Simulation summary

When Pd3Bi with 12 of 24 Pd atoms replaced by Au and 4 of 8 Bi atoms by Ga is calculated with r²SCAN (remark: it fails the test of stability), the volume change relative to the constituent elements is -8.39 %, the formation enthalpy ΔHf is -0.224 eV/atom and the energy relative to the lowest-energy decomposition products is 0.097 eV/atom.

We ran r²SCAN on AuSn:Fe (5 Fe_Au per 10 Au sites) (remark: it fails the test of stability) and found that its volume change relative to the constituent elements is -1.93 %, its formation enthalpy ΔHf is -0.0252 eV/atom and its energy relative to the lowest-energy decomposition products is 0.1033 eV/atom.

We ran r²SCAN on PtAl2 with 1 of 7 Pt atoms replaced by Cu and 6 of 14 Al atoms by In and found that its volume change relative to the constituent elements is 2.79 %, its formation enthalpy ΔHf is -0.7001 eV/atom and its energy relative to the lowest-energy decomposition products is 0.0489 eV/atom.

When CoSn3 with Ni on 2 of 8 Co sites and Pb on 12 of 24 Sn sites is calculated with r²SCAN (remark: it fails the test of stability), the volume change relative to the constituent elements is -5.60 %, the formation enthalpy ΔHf is 0.0503 eV/atom and the energy relative to the lowest-energy decomposition products is 0.0906 eV/atom.

We ran r²SCAN on Pd3Bi with 10 of 24 Pd atoms replaced by Ag and 2 of 8 Bi atoms by Al (remark: it fails the test of stability) and found that its volume change relative to the constituent elements is -10.46 %, its formation enthalpy ΔHf is -0.2372 eV/atom and its energy relative to the lowest-energy decomposition products is 0.0613 eV/atom.

When AgIn2 with Sn on 4 of 16 In sites is calculated with r²SCAN, the volume change relative to the constituent elements is -3.50 %, the formation enthalpy ΔHf is -0.0234 eV/atom and the energy relative to the lowest-energy decomposition products is 0.015 eV/atom.

We ran r²SCAN on Ag3Sn with 4 of 18 Ag atoms replaced by Pt and 1 of 6 Sn atoms by In (remark: it fails the test of stability) and found that its volume change relative to the constituent elements is -6.40 %, its formation enthalpy ΔHf is -0.139 eV/atom and its energy relative to the lowest-energy decomposition products is 0.11 eV/atom.

We ran r²SCAN on AuZn3 with 2 of 8 Au atoms replaced by Ag and 7 of 24 Zn atoms by In (remark: it fails the test of stability) and found that its volume change relative to the constituent elements is -0.476 %, its formation enthalpy ΔHf is -0.0748 eV/atom and its energy relative to the lowest-energy decomposition products is 0.089 eV/atom.